## tetragonal Ta₁₄W (P4₂/mnm)
DFT (r2SCAN) results
unit cell volume (30 atoms): 548.4 Å³

## tetragonal La₂MgZn₃Ge₄ (P4̄m2)
DFT (r2SCAN) results
unit cell volume: 205.6 Å³
number of formula units Z: 1

## tetragonal Ag₂CuPbSe₄ (I4̄)
SevenNet-l3i5 (machine-learned potential) results
unit cell volume (Z = 2): 434.1 Å³

## monoclinic Mg₂AlGa₃O₈ (Cm)
DFT (PBEsol) results
unit cell volume (28 atoms): 258.1 Å³

## L12 AuCu₃
DFT (PBE) results
unit cell volume (4 atoms): 54.10 Å³
volume per atom: 13.52 Å³

## RbZnAuS2 (Cmme)
r²SCAN+rVV10 results
unit cell volume (Z = 4): 487.2 Å³
volume per atom: 24.36 Å³

## cubic RhAsS (P2₁3)
DFT (PBEsol) results
unit cell volume: 190.9 Å³
number of formula units Z: 4

## trigonal K₆SO₅ (P31m)
SevenNet-l3i5 (machine-learned potential) results
unit cell volume (12 atoms): 248.8 Å³

## SrLaInO4 (I4mm)
DFT (PBE) results
unit cell volume: 219.5 Å³
number of atoms in the cell: 14

## hexagonal Au₃Cu₃Sn₂ (P6̄m2)
DFT (PBE) results
unit cell volume: 141.7 Å³
number of atoms in the cell: 8
volume per atom: 17.71 Å³

## monoclinic ordered Sn₀.₂₅Si₀.₁₂₅Ge₀.₆₂₅ (Cm)
PET-OMat-S (machine-learned potential) results
unit cell volume (16 atoms): 421.8 Å³

## monoclinic Pt₈Ge₃Si₅ (Pm)
PET-OMAD-S (machine-learned potential) results
unit cell volume: 245.7 Å³
number of formula units Z: 1

## tetragonal HfVO₄ (I4₁md)
DFT (PBEsol) results
unit cell volume: 263.9 Å³
number of atoms in the cell: 24
volume per atom: 10.99 Å³

## cubic MgSc₂Ga (Fm3̄m)
hybrid DFT (HSE06) results
unit cell volume: 323.6 Å³
number of atoms in the cell: 16

## monoclinic GaAl₅N₆ (Cm)
PET-MAD-S 1.6+D3(BJ) (machine-learned potential) results
unit cell volume: 251.3 Å³
number of formula units Z: 2

## trigonal WTaCo₈Al₂ (P3m1)
EAM (force field) results
unit cell volume (Z = 1): 158.0 Å³

## monoclinic vanadium pentoxide (P2₁)
DFT (r2SCAN) results
unit cell volume (Z = 2): 185.1 Å³

## tetragonal Mg₇PbS₄Se₂Te₂ (I4mm)
DFT (r2SCAN) results
unit cell volume: 698.5 Å³
number of formula units Z: 2
volume per atom: 21.83 Å³

## rhombohedral ordered AlAs₀.₂Sb₀.₈ (R3m)
PET-OMat-S (machine-learned potential) results
unit cell volume (hexagonal axes, 30 atoms): 865.6 Å³

## orthorhombic Rh₂SbTe₆ (Pbca)
r²SCAN+rVV10 results
unit cell volume: 928.1 Å³
number of atoms in the cell: 36

## ε-indium sulfide
DFT (r2SCAN) results
unit cell volume (hexagonal axes): 669.1 Å³
number of atoms in the cell: 30

## CaAg2SiS4 (I222)
TM results
unit cell volume (16 atoms): 329.4 Å³

## Zn2Al2Se5 (P21)
HSEsol results
unit cell volume: 421.6 Å³
number of atoms in the cell: 18

## hexagonal indium monosulfide (P6₃/mmc)
DFT-LDA results
unit cell volume (Z = 4): 201.7 Å³